{"compound": "tetragonal magnesium nickel germanide MgNiGe2", "space_group": "P4/nmm", "method": "r²SCAN", "formation energy relative to the convex hull [meV/atom]": 104, "E_coh [eV per atom]": 3.70, "electronic density of states at the Fermi level N(EF) [per eV per atom]": 0.30, "bare Sommerfeld coefficient [mJ/(mol K²)]": 2.88, "D_calc [g/cc]": 6.01}
{"compound": "BaPd2In2Ga", "space_group": "P4/mmm", "method": "r²SCAN", "formation energy relative to the convex hull [meV/atom]": 98, "E_coh [eV per atom]": 3.56, "electronic density of states at the Fermi level N(EF) [per eV per atom]": 0.37, "bare Sommerfeld coefficient [mJ/(mol K²)]": 5.22, "D_calc [g/cc]": 7.38}
{"compound": "tetragonal yttrium cobalt gallium boride YCo2Ga2B", "space_group": "P4/mmm", "method": "r²SCAN", "formation energy relative to the convex hull [meV/atom]": 19, "E_coh [eV per atom]": 4.71, "electronic density of states at the Fermi level N(EF) [per eV per atom]": 0.37, "bare Sommerfeld coefficient [mJ/(mol K²)]": 5.16, "D_calc [g/cc]": 7.08}
{"compound": "Hf2Al4C5", "space_group": "R-3m", "method": "r²SCAN", "formation energy relative to the convex hull [meV/atom]": 19, "E_coh [eV per atom]": 6.45, "electronic density of states at the Fermi level N(EF) [per eV per atom]": 0.16, "bare Sommerfeld coefficient [mJ/(mol K²)]": 4.1, "D_calc [g/cc]": 6.71, "ΔHf (incl. SOC) [eV per atom]": -0.526}